Calculated properties

Q: What does r2SCAN give for tetragonal ScNb2Ga4 in I4/mmm, no. 139?
A: The main component Vzz of the EFG tensor at Sc is 3.52 ×10²¹ V/m², the asymmetry parameter of the electric field gradient at Sc is 0.00, the magnitude of e²qQ/h at the Sc site is 18.7 MHz, the highest nuclear quadrupole resonance frequency of scandium is 4.01 MHz, the main component Vzz of the EFG tensor at Nb is -9.53 ×10²¹ V/m² and the asymmetry parameter of the electric field gradient at Nb is 0.00.

Task: estimate the r2SCAN result for rhombohedral ordered SrCu3Ga0.5Al0.5 in R-3m, no. 166.
Answer: main component Vzz of the EFG tensor at Sr -3.85 ×10²¹ V/m², asymmetry parameter of the electric field gradient at Sr 0.01, magnitude of e²qQ/h at the Sr site 28.4 MHz, highest nuclear quadrupole resonance frequency of strontium 4.73 MHz, main component Vzz of the EFG tensor at Cu -3.79 ×10²¹ V/m² and asymmetry parameter of the electric field gradient at Cu 0.67